Computed values

| Compound | Space group | Method | Resistivity times mean free path along worst axis [×10⁻¹⁶ Ω m²] |
|---|---|---|---|
| Sc7Ir2Se2 | Imm2 | r2SCAN meta-GGA | 180 |
| AgAu$_{2}$Sr$_{2}$ | Immm | r2SCAN meta-GGA | 28.6 |
| Ge$_{5}$Ir$_{3}$Tb$_{2}$ | Ibam | r2SCAN meta-GGA | 34.4 |
| Se$_{4}$Sn$_{3}$ | C2/m | r2SCAN+rVV10 | 35.1 |